crystal; symmetry; case; theory; remark; result
InGaZnO4; P2/m; Li on Zn's site next to interstitial F, an ordered alloy; HSE06 hybrid DFT; Li_Zn–F_i can rearrange into a lower defect; "transition level above valence band (-1/-2) 1.49 eV; transition level below conduction band (-1/-2) 1.49 eV"
ErS2; P2_1/c; -; r2SCAN meta-GGA; -; "electron Frohlich coupling 0.869; electron polaron binding 27 meV; electron polaron mass 0.43 m_e; hole Frohlich coupling 1.12; hole polaron binding 35 meV; hole polaron mass 0.54 m_e"
2H-MoS2; P63/mmc; W on Mo's site next to a vacancy of Mo; r2SCAN meta-GGA; W_Mo–v_Mo(-3) may not be converged; transition level above valence band (-2/-3) 1.01 eV
Rb5IO6; C2/m; -; r2SCAN meta-GGA; -; formation energy -1.29 eV per atom
PdMnSr2O6; R-3; -; r2SCAN+U; -; "rms displacement along one axis at 298 K (Sr) 0.077 Å; rms displacement along one axis at 298 K (Mn) 0.056 Å; rms displacement along one axis at 298 K (Pd) 0.050 Å; rms displacement along one axis at 298 K (O) 0.094 Å"
HgCu2SiSeTe3; Cc; -; PET-MAD-S 1.6 (machine-learned potential); -; bulk modulus 48 GPa
BiSnTi4; C2/m; -; r2SCAN meta-GGA; -; net magnetic moment 0.22 μB per atom
Y4TeSe3; P6_3/mmc; -; r2SCAN+rVV10; -; states at the Fermi level 0.37 per eV per atom
Ag5PS4Cl2; Amm2; mobile holes (h⁺); r2SCAN+SOC; -; "Seebeck coefficient at 900 K (doping 1e+18 per cm³) 783 μV/K; Seebeck coefficient at 900 K (doping 1e+19 per cm³) 585 μV/K; Seebeck coefficient at 900 K (doping 1e+20 per cm³) 388 μV/K; Seebeck coefficient at 900 K (doping 1e+21 per cm³) 197 μV/K"
AlNi3Ta2; P6_3/mmc; -; r2SCAN meta-GGA; -; states at the Fermi level 0.97 per eV per atom
FeMnNiS3; P2_1/m; -; r2SCAN+rVV10; -; "elastic constant (C11) 42.4 GPa; elastic constant (C12) 17.5 GPa; elastic constant (C13) 25.8 GPa; elastic constant (C22) 100 GPa; elastic constant (C23) 20.2 GPa; elastic constant (C33) 83.2 GPa"
Cu2TlCsBr3Cl; P1; -; r2SCAN meta-GGA; -; "lattice constant a 6.752 Å; lattice constant b 7.046 Å; lattice constant c 7.181 Å; density 4.499 g/cm³; mean distance to the nearest neighbour 2.476 Å; mean distance from Cu to its 2 nearest neighbours 2.223 Å"
In2O3 (diindium trioxide); Ima2; (211) facet; r2SCAN meta-GGA; may be polar; surface energy 0.99 J/m²
Sn2IF3; C2221; -; r2SCAN meta-GGA; -; "electron mass (along a) 0.36 m_e; electron mass (along c) 0.37 m_e; electron mass (along b) 1.5 m_e"
WNiSrBaO6; F-43m; -; r2SCAN+U; -; "mean Bader charge (Ba) 1.59 e; mean Bader charge (Sr) 1.66 e; mean Bader charge (Ni) 1.38 e; mean Bader charge (W) 3.15 e; mean Bader charge (O) -1.30 e"
C19H14N2; P-1; -; r2SCAN+rVV10; -; bulk modulus 12 GPa